DFT results

formula	symmetry	case	method	remark	result
Mg2Ag2BiSb	P-4m2	-	GGA-PBEsol	-	ρ 7.035 g cm⁻³; mean NN distance 2.824 Å; mean nearest-neighbour (NN) distance of antimony for a coordination number of 4 2.798 Å; mean nearest-neighbour (NN) distance of bismuth for a coordination number of 4 2.875 Å
W2Ag	P-3m1	-	PET-OMat-S (machine-learned potential)	without LO-TO splitting	highest-frequency Γ mode without LO–TO splitting 179 cm⁻¹
ordered ScGa<sub>0.5</sub>Al<sub>0.5</sub>O<sub>3</sub>	R3	-	GGA-PBE	doubtful: it includes the strain energy of another functional's geometry	mixing energy relative to Ga<sub>3</sub>AlO<sub>6</sub> and Sc<sub>3</sub>AlO<sub>6</sub> in the R3 structure 10.43 meV atom⁻¹
AlB2-type TaB2	P6/mmm	-1% biaxial strain in the (11-20) plane	PET-MAD-S 1.6 (machine-learned potential)	without LO-TO splitting	highest-frequency Γ mode without LO–TO splitting 858 cm⁻¹